Simulation summary

Crystal & Space group & Theory & Result \\
\hline
Ti$_4$Mo$_3$Ir & Pmmm & r²SCAN & Ti 3d partial density of states at the Fermi level per eV per Ti atom 0.93; Mo 4d partial density of states at the Fermi level per eV per Mo atom 1.18; Ir 5d partial density of states at the Fermi level per eV per Ir atom 0.21 \\
Na$_3$AlAs$_2$ & Ibam & r²SCAN & rms displacement of As along the a axis at 298 K 0.118 Å; As rms displacement from equilibrium along b, ⟨u_b²⟩^(1/2), at 298 K 0.116 Å; u$_{rms}$ of As along c at 298 K 0.113 Å \\